Crystal, Space group, Theory, E_above_hull [meV atom⁻¹], Cohesive energy [eV per atom], DOS at EF [per eV per atom], γ_band [mJ/(mol K²)], Mass per unit volume [g/cc], E_form (SOC) [eV per atom]
rhombohedral Li₄Pt₃Si, R32, DFT-r2SCAN, 0.0, 4.26, 0.27, 5.12, 9.39, -0.730